{"compound": "Bi4OTe3IF3", "space_group": "R-3m", "method": "r2SCAN+rVV10", "mass per unit volume [g/cc]": 7.36, "energy above the convex hull of competing phases [meV per atom]": 114, "E_coh [eV per atom]": 3.19}